Formula	Symmetry	Theory	D_calc [g/cm³]
rhombohedral La4P2Se	R-3m, rhombohedral	r2SCAN+rVV10	5.44